In3Al2P2Bi3 in R3m by MACE-MPA-0 (machine-learned potential) → elastic constant C44 11.84 GPa, Voigt-Reuss-Hill Poisson ratio ν_VRH 0.378, longitudinal wave velocity of the polycrystalline aggregate 3.239 km/s, S-wave velocity of the polycrystalline material 1.435 km/s, θD from the mean sound velocity 153.5 K
PSrTe3 in #14, V_Sr by r2SCAN+rVV10 with HSE06 band edges (remark: further charges may be stable) → no. of unpaired electrons for defect charge 0 0.00, no. of unpaired electrons for defect charge -1 1, no. of unpaired electrons for defect charge -2 0.00
AuCuS4 in #13 by r2SCAN → energy above the convex hull 37 meV per atom, cohesive energy Ec 3.29 eV per atom, density 5.65 g/cm^3, formation enthalpy with spin-orbit coupling -0.108 eV per atom
Tl3BS3 in P21/m, S on Tl's site, site 4f at 0.28 0.55 0.67 by r2SCAN with HSE06 band edges (remark: further charges may be stable) → ZPL position for hole capture by a center of charge 0 0.76 eV, structural relaxation energy after a defect of charge 0 captures a hole 0.91 eV, mean energy of the phonons coupled to hole capture by a centre of charge 0 18 meV, Huang–Rhys factor (lower bound) for hole capture in the 0 charge state 50.6, classical NMP hole-capture barrier (initial charge state 0) 0.01 eV
Zr4GaC2P in P-6m2 by r2SCAN → bare Drude plasma energy 3.73 eV, minimum unscreened plasma energy over polarizations 1.41 eV, lowest volume plasmon energy Ep 18.50 eV, solar absorptivity of the opaque material 51 %, light transmittance τv of a 10 nm layer 28 %, bandwidth of hyperbolic dispersion 0.00 eV
RhSr2Zn in #38 by r2SCAN → partial DOS of Sr 4d states at EF per eV and Sr atom 0.38, partial DOS of Rh 4d states at EF per eV and Rh atom 0.40, partial DOS of Zn 3d states at EF per eV and Zn atom 0.008
YbAgSi in P-62m by r2SCAN → lightness (L*) 71, CIE 1976 a* coordinate 0.00, CIE 1976 b* coordinate -1, CIELAB chroma C* 2
InSiTe3 in #162, valence-band holes by r2SCAN+SOC (remark: The undoped crystal's own electrons and holes change the coefficient by 10 μV/K or more up to 10¹⁸ per cm³ at 600 K and up to 10¹⁹ at 900 K, and the second set's often at heavier doping and lower temperature too. Those values, of which some even have their sign reversed, hang on the gap, and on giving electrons and holes the same relaxation time. r2SCAN usually makes a gap too narrow. HSE06 gives these bands a gap of 0.81 eV) → S (600 K, doping 1e+18 cm⁻³) 496 μV/K, S (600 K, doping 1e+19 cm⁻³) 392 μV/K, S (600 K, doping 1e+20 cm⁻³) 230 μV/K, S (600 K, doping 1e+21 cm⁻³) 113 μV/K